Q: What does DFT-r2SCAN give for C₇La₄ (P2₁/c, monoclinic)?
A: The single-crystal elastic constant C46 is 9.0 GPa.